Simulation summary

DFT (LDA) gives AlBN2 (Pm, no. 6) a unit cell volume of 36.77 Å³ and a number of formula units Z of 1.
DFT (r2SCAN) gives Hf4Ir3Zn (I4/mmm, no. 139) a unit cell volume of 285.6 Å³ and a number of atoms in the cell of 16.
DFT (LDA) predicts that CdZnSSe (P3m1) has a unit cell volume of 183.7 Å³ and a number of formula units Z of 2.
DFT-PBEsol gives LiAu2BiCl6 (R-3, no. 148) a unit cell volume (hexagonal axes) of 714.4 Å³ and a number of atoms in the cell of 30.